First-principles data

DFT-PBEsol run on tetragonal AgGaS2 finished: volume of the unit cell (16 atoms) = 335.4 Å³
DFT-PBEsol run on cubic PRhTe in #198 finished: volume of the unit cell = 217.0 Å³, number of formula units Z = 4, volume per atom = 18.08 Å³
DFT-r2SCAN run on tetragonal GeNi2SiY in #107 finished: volume of the unit cell (Z = 2) = 153.2 Å³
PET-MAD-S 1.6 (machine-learned potential) run on Y2ZrScSn4 in Cm finished: volume of the unit cell = 408.8 Å³, number of atoms in the cell = 16
DFT-r2SCAN run on monoclinic CuPtSb4 in #14 finished: volume of the unit cell = 273.1 Å³, number of formula units Z = 2
DFT-PBE run on cubic CuGaPt in #216 finished: volume of the unit cell (12 atoms) = 194.8 Å³
r2SCAN+rVV10 run on rhombohedral Be8C4Cu in #160 finished: volume of the unit cell (hexagonal axes) = 298.0 Å³, number of formula units Z = 3, volume per atom = 7.640 Å³
PET-OMAD-S+D3(BJ) (machine-learned potential) run on monoclinic H2SSe3V2 in #8 finished: volume of the unit cell = 419.8 Å³, number of formula units Z = 4, volume per atom = 13.12 Å³
DFT (LDA) run on AuBe5-type Ni5Zr in #216 finished: volume of the unit cell = 279.6 Å³, number of atoms in the cell = 24
DFT-PBEsol run on hexagonal BCaSi in #187 finished: volume of the unit cell = 46.49 Å³, number of formula units Z = 1
DFT (LDA) run on alpha-cristobalite SiO2 in P41212 finished: volume of the unit cell = 166.0 Å³, number of atoms in the cell = 12
r2SCAN+rVV10 run on monoclinic Br4CaSn in #11 finished: volume of the unit cell = 347.5 Å³, number of formula units Z = 2
HISS run on tetragonal BiO4Ta in #88 finished: volume of the unit cell = 315.6 Å³, number of formula units Z = 4
DFT-PBEsol run on monoclinic Be2Se3TeZn2 in #6 finished: volume of the unit cell = 166.2 Å³, number of atoms in the cell = 8
DFT-PBEsol run on monoclinic CoScSi2Ti in #12 finished: volume of the unit cell (20 atoms) = 290.2 Å³, volume per atom = 14.51 Å³
DFT-PBEsol run on orthorhombic B2Se4Sr in #66 finished: volume of the unit cell = 614.3 Å³, number of formula units Z = 4
DFT-PBEsol run on hexagonal CuIrMg4Sn2 in #187 finished: volume of the unit cell (Z = 1) = 152.5 Å³
r2SCAN+rVV10 run on tetragonal Li3O4Ta in #139 finished: volume of the unit cell (Z = 2) = 140.5 Å³
DFT-PBEsol run on CaCuGe in P-6m2 finished: volume of the unit cell = 57.01 Å³, number of formula units Z = 1, volume per atom = 19.00 Å³
DFT-r2SCAN run on ZrRh3 in P63/mmc finished: volume of the unit cell = 122.1 Å³, number of formula units Z = 2
DFT (LDA) run on trigonal Al2Ge2O5 in #164 finished: volume of the unit cell (Z = 1) = 95.65 Å³
DFT-PBEsol run on triclinic AuCo4Cu3Ni2Pt6 in #1 finished: volume of the unit cell (Z = 1) = 207.2 Å³
rSCAN run on vacancy-ordered double perovskite Rb2TiCl6 in Fm-3m finished: volume of the unit cell = 985.7 Å³, number of atoms in the cell = 36
DFT (LDA) run on orthorhombic AlB7N7P in #44 finished: volume of the unit cell = 320.5 Å³, number of formula units Z = 2
DFT-r2SCAN run on tetragonal GeMn2Ni2Te in #115 finished: volume of the unit cell = 95.88 Å³, number of atoms in the cell = 6
DFT-PBE run on CsHoTe2 in R-3m finished: volume of the unit cell (hexagonal axes, Z = 3) = 476.6 Å³, volume per atom = 39.72 Å³
DFT-r2SCAN run on SrZn2AsP in P21/c finished: volume of the unit cell = 428.2 Å³, number of formula units Z = 4
DFT-r2SCAN run on rhombohedral CoF6Y in #148 (remark: doubtful: two programs disagree under PBEsol) finished: volume of the unit cell (hexagonal axes, Z = 3) = 355.7 Å³
DFT (LDA) run on YPtSb in F-43m finished: volume of the unit cell = 271.6 Å³, number of formula units Z = 4
Stillinger-Weber (force field) run on trigonal S2Se3TeZn6 in #156 finished: volume of the unit cell = 275.0 Å³, number of atoms in the cell = 12
PET-OMat-S (machine-learned potential) run on orthorhombic C2Ta2Ti in #71 finished: volume of the unit cell (Z = 2) = 128.4 Å³
DFT-r2SCAN run on HfV2Si6 in C222 finished: volume of the unit cell (18 atoms) = 246.9 Å³